First-principles data

CaPt3 (Pm-3m) was studied in r²SCAN, where its shear modulus equals 63 GPa and its Young's modulus equals 168 GPa.